compound, space group, method, result
YScGe (yttrium scandium germanide), P-62m, r2SCAN meta-GGA, unit cell volume 207.8 Å³; number of formula units Z 3; volume per atom 23.09 Å³
Rb2CaThSe4 (rubidium calcium thorium selenide), P2/m, r2SCAN+rVV10, unit cell volume 255.9 Å³; number of atoms in the cell 8
CaCdOS, Pmm2, HSE06 hybrid DFT, unit cell volume 146.8 Å³; number of formula units Z 2; volume per atom 18.35 Å³
intermetallic Hf9Pd10, P4/mmm, r2SCAN meta-GGA, unit cell volume 357.8 Å³; number of formula units Z 1